formula; symmetry; functional; formation energy [eV/atom]; experiment
HfZnAl; Imma, no. 74; r²SCAN; -0.44; -
YbSn3; Pm-3m, no. 221; r²SCAN; -0.42; formation enthalpy -42.1 kcal/mol (AuCu3 type)